[DFT (r2SCAN)] trigonal K₃O₉PaU₂ (P3̄m1, #164): me* (∥ ab) = 5.7 m_0, electron effective mass me* along the c direction = 7.0 m_0
[DFT (r2SCAN)] Hf3Zr (Imm2): ε″ (interband, 3 eV) = 18, ε″ (interband, 5 eV) = 6.6
[r2SCAN+rVV10 with HSE06 band edges] CuAu-ordered AlAs₂In (P4̄m2, #115), Si replacing Al: (+/0) donor level above the valence band = 1.52 eV, (+/0) donor level below the conduction band = 0.01 eV
[DFT (r2SCAN)] MgAu4Al (C2/m), (20-1) surface, ending in Au over Al: WF = 4.88 eV
[r2SCAN with HSE06's shift] Ga₁₀Ge₁₀Se₂₂Te₅₈ glass (remark: a learned potential made the glass; this method failed a lab check: Tauc gap, between like materials): calculated Tauc optical gap = 0.855 eV
[hybrid DFT (HSE06)] orthorhombic Al₃Au₅ (Cmmm, #65), at the lattice parameters of Pt₅Al₃: density of states within about 0.2 eV of the Fermi energy = 0.203 states/eV per atom
[hybrid DFT (HSE06)] C2H14F4O5SZr (P-1): calculated band-gap energy = 6.33 eV
[r2SCAN+U] Bi2InCrO6 (P21/c): 300 K effective density of valence-band states NV = 6.7e+19 cm⁻³, E(VB) − E(VB−1) in the spin channel of the valence-band maximum = 0.13 eV, energy spacing ΔE between the α- and β-spin valence-band tops = 0.59 eV
[DFT (LDA)] tetragonal AgCu₂Fe (I4̄m2, #119): formation enthalpy = 0.31 eV atom⁻¹
[r2SCAN+DMFT at 600 K with a fixed double counting] trigonal CrSe₄Zr (P3m1, #156), double counting: fixed, kelvin: 600: percentage of magnetic-ion-derived states at the poorer edge of the DMFT gap Eg, reported as 0 if Eg is zero or set by a wide band = 0.00 %
[DFT (r2SCAN)] orthorhombic Ca₂InN₄P (Pmn2₁, #31): V/N = 14.3 Å3/atom
[DFT (r2SCAN)] monoclinic LuO₆OsSr₂ (P2₁/c, #14): electron DOS effective mass = 1.8 m_0, effective DOS Nc (T = 300 K) = 6.2e+19 cm⁻³, splitting between the lowest CB and the next like-spin CB = 0.44 eV, effective mass of holes = 3.2 m_0, hole density-of-states effective mass = 4.7 m_0, 300 K effective density of valence-band states NV = 2.5e+20 cm⁻³
[DFT (r2SCAN)] SrCaSi2 (Amm2): ε″ (interband, 0.5 eV) = 11, ε″ (interband, 0.75 eV) = 8.1, ε″ (interband, 1 eV) = 9.8, ε″ (interband, 1.25 eV) = 8.3, ε″ (interband, 1.5 eV) = 5.7, ε″ (interband, 2 eV) = 7.7
[DFT (PBEsol)] tetragonal Ag₂MgSiTe₄ (I4̄2m, #121): wavenumber of the lowest-lying optical phonon at the Brillouin zone centre (negative if imaginary) = 29.69 cm^-1
[DFT (r2SCAN)] orthorhombic InZnZr (Amm2, #38): plasma frequency = 3.89 eV, √⟨v_F²⟩ = 5.15 ×10⁵ m/s, ρ·λ = 17.7 ×10⁻¹⁶ Ω m², minimum unscreened plasma frequency = 3.06 eV, plasma frequency along the direction where it is highest = 4.77 eV, product of resistivity and electron mean free path along the most favourable axis = 12.0 ×10⁻¹⁶ Ω m²
[DFT (r2SCAN)] eta-Cu₃OTi₃, neutral vacancy on the Ti sublattice, titanium chemical potential at its upper limit: formation energy before geometry optimization = 2.27 eV, change in net magnetisation = -2.6 μB
[DFT (r2SCAN)] tetragonal Ga₂PSb (I4̄2d, #122), small electron polaron (remark: no self-trapped carrier was found): self-trapping energy = 0.00 eV
[r2SCAN, from the Fermi surface] orthorhombic Al₂Au₅Cd (Immm, #71): average plasma frequency = 6.78 eV
[DFT (r2SCAN)] FeNi4Pt3 (Immm): average atomic basin volume of iron from Bader analysis = 9.4 Å3, average atomic basin volume of nickel from Bader analysis = 10.4 Å3, average atomic basin volume of platinum from Bader analysis = 16.8 Å3
[DFT (r2SCAN)] rhombohedral O₆SbScZn₂ (R3, #146), absolute temperature 300 K: cutoff frequency for 50% of the phonon heat transport = 60 cm^-1, cutoff frequency for 90% of the phonon heat transport = 214 cm^-1
[DFT (r2SCAN)] monoclinic Cr₄N₃Ta₂Zn₃ (C2/c, #15): number of electrons in occupied 2p states per N atom = 4.2, occupied N 2p band center relative to the Fermi level = -6.49 eV
[DFT (r2SCAN)] tetragonal MnPd₁₂Sb₃ (P4/mmm, #123): Mn 3d PDOS at EF (states/eV/Mn atom) = 0.068, Pd 4d PDOS at EF (states/eV/Pd atom) = 0.21, Sb 5s PDOS at EF (states/eV/Sb atom) = 0.038, Sb 5p PDOS at EF (states/eV/Sb atom) = 0.40
[DFT (PBEsol)] rhombohedral GeMgO₆Sc₂ (R3, #146): formation enthalpy = -2.88 eV atom⁻¹
[hybrid DFT (HSE06)] rhombohedral K₂O₃Sn₂ (011̄5) surface, outermost layer a half layer of KO, subsurface Sn, from the bulk band edges: E_vac − E_CBM = 1.77 eV
[r2SCAN+rVV10] Ta₄AlC₃(0001) [P6₃/mmc] grown on GaP(100) [F4̄3m], coincidence cell 2: minimum atom–atom distance between film and substrate = 2.49 Å, interface dipole potential = -0.544 eV
[DFT (PBEsol)] ZrTiPt10P2 (I4/mmm), on the lattice of TiAlPt10P2: density of states within about 0.4 eV of the Fermi energy = 0.477 states/eV per atom
[phonons at Γ and the response to a field (r2SCAN+rVV10)] orthorhombic CdTe₂ (Pbca, #61), temperature: 600, bands: hse06, carriers: holes, doping: 19: static dielectric constant used in AMSET = 20.4, polar phonon effective energy ħω_eff = 14 meV
[r2SCAN+rVV10] RbSnSbTe3 (P21/m): electron band mass = 0.39 m_0
[r2SCAN+U] monoclinic F₅Li₂Mn (C2/c, #15): electron DOS effective mass = 38 m_0, effective DOS Nc (T = 300 K) = 6e+21 cm⁻³, splitting between the lowest CB and the next like-spin CB = 0.00 eV, effective mass of holes = 18 m_0, hole density-of-states effective mass = 21 m_0, 300 K effective density of valence-band states NV = 2.4e+21 cm⁻³
[r2SCAN shifted to the HSE06 gap] trigonal CdAs₂O₆ (cadmium metaarsenate) (P3̄1m, #162): refractive index n (λ → ∞) = 1.89, ion-clamped dielectric constant = 3.59, index of refraction n for 589 nm light = 1.92, long-wavelength refractive-index anisotropy = 0.050, birefringence value (Δn) at λ = 589 nm = 0.052, νd = 46
[DFT (r2SCAN)] orthorhombic InPd₂ (Pnma, #62): single-crystal elastic constant C44 = 52.7 GPa, single-crystal elastic constant C55 = 18.8 GPa, single-crystal elastic constant C66 = 49.4 GPa
[hybrid DFT (HSE06)] Li2NiCr3O8 (R-3m): calculated lowest direct bandgap = 0.99 eV